hybrid DFT (HSE06) predicts that SbTeSe₃ in P2₁/m has a calculated VBM–CBM gap of 0.00 eV. hybrid DFT (HSE06) predicts that yttrium nickel manganese oxide (Y₄Ni₃MnO₁₂) in P1̄ has a calculated VBM–CBM gap of 1.47 eV.